First-principles data

Formula	Symmetry	Theory	Total energy with respect to the C2/m structure [meV/atom]
NbAs2	Pa-3	PET-OMat-S (machine-learned potential)	637.5